PBEsol predicts that monoclinic Ti2Ni7 (C2/m) has a unit cell volume of 206.7 Å³ and a number of formula units Z of 2. r2SCAN gives tetragonal CsLiPt (P4/nmm) a unit cell volume (6 atoms) of 162.2 Å³. HSE06 predicts that hexagonal AlScGa (P6_3/mmc) has a unit cell volume (6 atoms) of 108.4 Å³ and a volume per atom of 18.06 Å³. r2SCAN+rVV10 gives V2WCr2 (R-3m) a unit cell volume (hexagonal axes, 15 atoms) of 193.1 Å³. LDA predicts that fluorite MgF2 has a unit cell volume (Z = 4) of 114.5 Å³. r2SCAN+rVV10 predicts that tetragonal GaGe2Bi (I-42d) has a unit cell volume (16 atoms) of 433.6 Å³. r2SCAN+rVV10 gives rhombohedral BaPb2P2 (R-3m) a unit cell volume (hexagonal axes) of 448.9 Å³ and a number of atoms in the cell of 15. HSE06 predicts that monoclinic CaMnSe2O8 (C2/m) has a unit cell volume (24 atoms) of 346.5 Å³.